First-principles data

CsLiVCl6 in P312 by r2SCAN+U+rVV10 -> net magnetization 0.1 μB/atom
LiGdCuTe4 in P4/nmm, tetragonal by r²SCAN (remark: the magnetic order is undecided) -> net magnetization 1.0 μB/atom